Simulation summary

Crystal; Space group; Case; Method; Result
black dioptase (CuSiO3); R-3; at 300 K; r²SCAN; "phonon frequency below which 50% of the heat is carried 56 cm^-1; phonon frequency below which 90% of the heat is carried 167 cm^-1"
tetragonal BaZrN2; No. 129; at 12 gigapascals; r²SCAN; V/N 16.6 Å³/atom
trigonal TlAgTcBr6; No. 149; -; r²SCAN+rVV10; "occupied Tc 4d band center relative to the valence band maximum -3.35 eV; number of electrons in occupied 4p states per Br atom 5.3; occupied Br 4p band center relative to the valence band maximum -2.61 eV"
triclinic Ir2Cd3H12; No. 1; -; r²SCAN; bulk modulus K 36 GPa
hexagonal HgP2; No. 194; -; r²SCAN and r²SCAN+rVV10; "high-frequency relative permittivity 18.8; ionic dielectric constant 0.92; refractive index 4.33; optical anisotropy Δn 0.831; R (below E_g) 0.391; α_e 13.8 Å³ per formula unit"
Tl2GeSe3; P-1; Se on Tl's site, site 2i at 0.11 0.44 0.33; r²SCAN+rVV10 with HSE06 band edges; "no-phonon line energy for electron trapping by the defect in charge state +1 0.84 eV; lattice relaxation energy for electron capture by the +1 charge state 0.66 eV; ⟨ħω⟩ (e⁻ capture, initial q = +1) 13 meV; lower-bound estimate of the Huang–Rhys parameter S for electron trapping in charge state +1 49.7; classical CC-diagram barrier to nonradiative electron trapping by a defect of charge +1 0.01 eV"
monoclinic TlCuScSe3; No. 11; -; r²SCAN+rVV10; V/N 24.2 Å³/atom
orthorhombic YPtGe2; No. 71; holes; HSE06+SOC; "thermoelectric power at 600 K and a carrier density of 1e+18 cm⁻³ 8 μV K⁻¹; thermoelectric power at 600 K and a carrier density of 1e+19 cm⁻³ 8 μV K⁻¹; thermoelectric power at 600 K and a carrier density of 1e+20 cm⁻³ 8 μV K⁻¹; thermoelectric power at 600 K and a carrier density of 1e+21 cm⁻³ 10 μV K⁻¹"
tetragonal Ti5Fe4Al; No. 123; -; r²SCAN; "Curie temperature 921 K; mean-field ordering temperature 1220 K; Curie-Weiss temperature θ_CW 1160 K"
Li4TaNb3O12; R3; at 300 K; r²SCAN; "cubic force at classical thermal amplitudes (% of harmonic) 16; percent 4-phonon contribution to τ⁻¹ of heat-carrying phonons 6; percentage contribution of tunneling to thermal conductivity 17"
tetragonal CeAgOTe; No. 129; -; r²SCAN shifted to the HSE06 gap; "static refractive index n(0) 2.57; high-frequency relative permittivity 6.59; index of refraction at 589 nm 2.74; static electronic birefringence 0.081; 589 nm birefringence 0.121; photon energy hν at the 1 per micron onset of direct absorption 2.40 eV"
monoclinic Na2MnNpS4; No. 10; -; r²SCAN shifted to the HSE06 gap; "theoretical absorption threshold measured from the band-gap energy 0.18 eV; photon energy hν at the 10 per micron onset of direct absorption 3.46 eV; linear absorption coefficient (direct transitions, 589 nm) 0.00 per μm; ideal PCE at 0.5 μm absorber thickness (direct transitions only) 17.2 %"